Computed values

Task: estimate the HSE06+D3(BJ) result for NbN2F4 (No. 2).
Answer: lowest optical phonon at the zone centre (negative if imaginary) 21.18 cm⁻¹